MnCr3(PO4)6 (space group P1) was studied in r2SCAN+U, where its mean local plus induced spin moment per Mn atom equals 2.6 Bohr magnetons.
Within SOGGA, VMoMnGe (space group F-43m) (remark: not the ground state) is found to have an E_f of -0.15 eV/atom.
Ni2Se3 (space group P-31c) was studied in r2SCAN+SOC, where its Se orbital magnetic moment (spin quantization axis along c) equals 0.003 Bohr magnetons.
Within r2SCAN, Y₃O₂N (space group Pnma) is found to have a light transmittance τ_v of a 10 nm layer of 81 %, a width of the hyperbolic region of 0.00 eV and an average interband ε₂ between 800 and 2500 nm of 5.5.